Calculations on lanthanum yttrium oxide (LaYO3) (space group R-3) with HSE06 yield a formation energy of -3.57 eV/atom.
Calculations on Ca3Co13C2 (space group P6/mmm) with r2SCAN yield a formation energy of 0.10 eV/atom.
Calculations on V4N5 (space group I4/m) with PBEsol yield a formation energy of -1.14 eV/atom.
Calculations on Ba2AgAl3 (space group Cm) with r2SCAN yield a formation energy of -0.25 eV/atom.
Calculations on Hf3N2 (space group I4/mmm) with r2SCAN yield a formation energy of -1.54 eV/atom.
Calculations on RaMg2Sb2 (space group P-3m1) with r2SCAN+rVV10 yield a formation energy of -0.90 eV/atom.
With PET-OMAD-S (machine-learned potential), we obtain for IrRhCuGa (space group F-43m) a formation energy of -0.27 eV/atom.
With r2SCAN+rVV10, we obtain for ZrRuPtZn (space group Pmmm) a formation energy of -0.73 eV/atom.